First-principles data

Compound	Space group	System	Functional	Remark	Result
rock-salt PbTe	Fm-3m	Sb on Te's site	r²SCAN+rVV10 with HSE06 band edges	-	(0/-) charge transition level above the VBM 0.00 eV; (0/-) charge transition level below the CBM 1.15 eV
NiCu2Ga5	R-3m	-	r²SCAN	-	formation enthalpy -0.19 eV per atom
Ti3Ni12Zn	P4/mmm	-	r²SCAN+SOC	-	spin magnetization μ₀M 0.07 T
Ta3Pd2	I4/mmm	-	r²SCAN	-	ħω_p 5.03 eV; RMS Fermi velocity 4.86 ×10⁵ m/s; figure of merit ρ_0λ 10.3 ×10⁻¹⁶ Ω m²; minimum plasma frequency 3.34 eV; Drude plasma energy (maximum over directions) 5.69 eV; ρ_0λ along the best axis 8.07 ×10⁻¹⁶ Ω m²
PuZrN2Te	P21/m	-	r²SCAN	-	n(N 2p) per atom summed over filled states 3.9; normalized first moment of the occupied N 2p projected density of states about E_F -3.51 eV; n(Te 5s) per atom summed over filled states 1.7; normalized first moment of the occupied Te 5s projected density of states about E_F -10.98 eV; n(Te 5p) per atom summed over filled states 4.5; normalized first moment of the occupied Te 5p projected density of states about E_F -2.46 eV
tetragonal TiAl3 (112)/monoclinic ScAl3N4 (010) [wurtzite (11-20)] stack	-	-	r²SCAN+rVV10	this method failed a lab check: work of separation	ideal work of separation (W_sep) 2.14 J m⁻²
Zr3InS	Cmcm	-	r²SCAN	-	ρλ along the worst axis 30.6 ×10⁻¹⁶ Ω m²
TbFe2SiC	Cmcm	-	r²SCAN	-	spin polarisation of the current along its most favourable direction 0.00 %; maximal altermagnetic spin-splitting energy 0.00 eV; average altermagnetic (AM) splitting of opposite-spin bands 0.000 eV; energy of the lowest non-altermagnetic order relative to the lowest altermagnetic order -121.8 meV per magnetic atom